First-principles data

[DFT (r2SCAN)] Al3Ag2Sr [P6/mmm, #191], Xe(i)⁰ defect, 36-atom simulation cell: density of states within about 0.4 eV of the Fermi level = 0.281 states/eV per atom
[r2SCAN+rVV10] BiSr2Ba2SbO [I4mm, #107], Mössbauer hyperfine parameters of 121Sb: isomer shift against InSb (Sb) = 1.50 mm/s, quadrupole coupling (Sb) = 0.24 mm/s, field gradient Vzz (Sb) = -0.56 ×10²¹ V/m², field gradient's asymmetry (Sb) = 0.00
[DD-RSH-CAM] MgBe2O3 [Cmc21]: calculated excess of the least direct gap over the band gap by DD-RSH-CAM = 0.00 eV
[DFT (r2SCAN)] FeWSi [Pnma, #62]: sizes of spin moments (with spin-orbit coupling, Fe) = 2.07 μB